{"compound": "orthorhombic zinc cobalt oxide (Zn3CoO4)", "space_group": "Pmn21, no. 31", "method": "r2SCAN+U", "Cv (T = 50 K) [J/(mol K)]": 31.2, "Cv (T = 100 K) [J/(mol K)]": 72.0, "Cv (T = 200 K) [J/(mol K)]": 128.8, "Cv (T = 298 K) [J/(mol K)]": 159.2, "Cv (T = 600 K) [J/(mol K)]": 188.0, "Cv (T = 1000 K) [J/(mol K)]": 195.2}
{"compound": "monoclinic thallium indium bromide (Tl2In3Br8)", "space_group": "C2/m, no. 12", "method": "r2SCAN+rVV10", "energy above the hull (EAH) [meV per atom]": 54, "atomization energy per atom [eV per atom]": 2.78, "electronic density of states at the Fermi level N(EF) [per eV per atom]": 0.21, "γ_bare [mJ/(mol K²)]": 6.5, "ρ [g/cm^3]": 5.52, "ΔHf (incl. SOC) [eV per atom]": -0.864}
{"compound": "rhombohedral GdAlO3 (gadolinium aluminate)", "space_group": "R-3c, no. 167", "method": "DFT (r2SCAN)", "lattice vibrational entropy at 50 K [J/(mol K)]": 6.5, "lattice vibrational entropy at 100 K [J/(mol K)]": 23.0, "lattice vibrational entropy at 200 K [J/(mol K)]": 58.0, "lattice vibrational entropy at 298 K [J/(mol K)]": 90.5, "lattice vibrational entropy at 600 K [J/(mol K)]": 163.5, "lattice vibrational entropy at 1000 K [J/(mol K)]": 224.0}
{"compound": "amorphous SiNH (atomic ratio Si:N:H = 70:22:8, ρ = 2.144 g/cm³)", "method": "r2SCAN+rVV10", "remark": "a learned potential made the glass", "vibrational entropy at 300 K [k_B per atom]": 1.96, "phonon zero-point energy [meV per atom]": 88.2}